Computed values

Compound	Symmetry	Theory	Result
tetragonal Pt₉In₂Al	P4/mmm, No. 123	DFT-r2SCAN	magnitude of C_Q(Al) 1.43 MHz; highest zero-field quadrupole resonance frequency of the Al nuclei 0.428 MHz
triclinic CsPuH₂Cl₈	P1̄, No. 2	r²SCAN+rVV10	magnitude of C_Q(H) 0.160 MHz; highest zero-field quadrupole resonance frequency of the H nuclei 0.121 MHz